Computed values

- Na2Pt3P in R-3m: anisotropic Eliashberg theory in r2SCAN anisotropic Eliashberg T_c (r2SCAN) 0.9 K
- La10Sn3Sb3 in P-62m: r2SCAN+rVV10 formation energy from the elements -1.02 eV/atom